With DFT-r2SCAN, we obtain for Nb₄W₂SiGe₃ (space group Amm2) an average bond length from Ge to its 9 closest atoms of 2.648 Å.